DFT results

Within a hydrogen-like model (on r2SCAN's band mass), a substitutional I impurity at the Te site (I(Te)) in ordered CdTe0.75Se0.25 [Pmm2, orthorhombic] (remark: a hydrogen-like estimate) is found to have a distance of the deepest charge transition level from the closer band edge, calculated with HSE06 of 0.01 eV and a HSE06 donor transition level of the dopant below the conduction-band minimum of 0.01 eV.